First-principles data

## KYGe4 (space group R-3m)
DFT (PBEsol) results
magnetic moment: 0.00 μB/formula unit

## Sc3MnNi2 (space group P4/mmm)
DFT (PBEsol) results
remark: other calculations of this phase find no net moment
magnetic moment: 1.66 μB/formula unit

## Sc3Se3S (space group I4132)
r²SCAN+rVV10 results
magnetic moment: 0.00 μB/formula unit

## FePO4 (space group C2)
LC-ωPBE results
magnetic moment: 0.00 μB/formula unit

## NaLi2VO4 (space group I-42m)
r²SCAN+D3 results
magnetic moment: 0.00 μB/formula unit

## RbNaSnGeO5 (space group P2_1/c)
r²SCANh results
magnetic moment: 0.00 μB/formula unit

## Ti2Ta4Al2C5 (space group R-3m)
r2SCAN meta-GGA results
magnetic moment: 0.00 μB/formula unit

## PtSi2P4 (space group P2/m)
r²SCAN+rVV10 results
magnetic moment: 0.00 μB/formula unit